| Compound | Space group | Theory | Remark | Result |
|---|---|---|---|---|
| Sn(SCN)F | #62 | r2SCAN+rVV10 | - | elastic constant C$_{11}$ 29.4 GPa; elastic constant C$_{12}$ 14.6 GPa; elastic constant C$_{13}$ 16.6 GPa; elastic constant C$_{22}$ 48.3 GPa; elastic constant C$_{23}$ 8.4 GPa; elastic constant C$_{33}$ 18.2 GPa |
| Cu$_3$GeS$_4$ | #121 | r2SCAN | - | elastic constant C$_{11}$ 112 GPa; elastic constant C$_{12}$ 73.5 GPa; elastic constant C$_{13}$ 73.2 GPa; elastic constant C$_{33}$ 116 GPa; elastic constant C$_{44}$ 48.4 GPa; elastic constant C$_{66}$ 48.5 GPa |
| Nb$_9$O$_{21}$(PO$_4$) | #5 | r2SCAN | - | elastic constant C$_{11}$ 319 GPa; elastic constant C$_{12}$ 117 GPa; elastic constant C$_{13}$ 55.1 GPa; elastic constant C$_{22}$ 315 GPa; elastic constant C$_{23}$ 116 GPa; elastic constant C$_{33}$ 317 GPa |
| CoGeOS | #11 | r2SCAN+rVV10 | elastically unstable | elastic constant C$_{11}$ 115 GPa; elastic constant C$_{12}$ 82.5 GPa; elastic constant C$_{13}$ 12.8 GPa; elastic constant C$_{22}$ 103 GPa; elastic constant C$_{23}$ 4.4 GPa; elastic constant C$_{33}$ 25.6 GPa |